| crystal | space group | method | result |
|---|---|---|---|
| MnNi | I4₁/amd | r²SCAN | conventional cell volume (8 atoms) 95.04 Å³ |
| HgCd₄Te₅ | I4̄ | r²SCAN | conventional cell volume 704.6 Å³; number of formula units Z 2 |
| MgYPd₅AsP | P4mm | MACE-MPA-0 (machine-learned potential) | conventional cell volume 149.4 Å³; number of formula units Z 1; volume per atom 16.60 Å³ |
| chalcopyrite silver gallium diselenide | - | r²SCAN+rVV10 | conventional cell volume (Z = 4) 392.5 Å³; volume per atom 24.53 Å³ |